Computed values

We ran r²SCAN on a-SiYON (28.1 at.% Si, 7.5 at.% Y, 58.7 at.% O and 5.8 at.% N) (remark: a learned potential made the glass) and found that its formation energy is -2.890 eV/atom.
We ran r²SCAN on amorphous silicon strontium oxide (Sr/(Si+Sr) = 0.25) (remark: a learned potential made the glass) and found that its formation energy is -3.024 eV/atom.
When amorphous Si55Y38Al7 oxide is calculated with r²SCAN (remark: a learned potential made the glass), the formation energy is -3.270 eV/atom.
When a-SiAlScYON (19.8 at.% Si, 9.5 at.% Al, 6.7 at.% Sc, 3.6 at.% Y, 42.9 at.% O and 17.5 at.% N) is calculated with r²SCAN (remark: a learned potential made the glass), the formation energy is -2.575 eV/atom.
We ran r²SCAN on a-SiYTiScON (16.3 at.% Si, 15.9 at.% Y, 3.5 at.% Ti, 3.1 at.% Sc, 47.1 at.% O and 14.1 at.% N) (remark: a learned potential made the glass) and found that its formation energy is -2.913 eV/atom.
We ran r²SCAN on a-SiAlON (23.3 at.% Si, 14.9 at.% Al, 47.6 at.% O and 14.2 at.% N) (remark: a learned potential made the glass) and found that its formation energy is -2.484 eV/atom.
When amorphous silicon aluminum oxide (Si0.83Al0.17O1.915) is calculated with r²SCAN (remark: a learned potential made the glass), the formation energy is -2.934 eV/atom.